{"compound": "CuNiMnO4 (copper nickel manganese oxide)", "space_group": "Imma, No. 74", "method": "r²SCAN+U, with HSE06's ε∞", "highest Γ-point phonon frequency including LO–TO splitting [1/cm]": 710, "static birefringence": 1.53}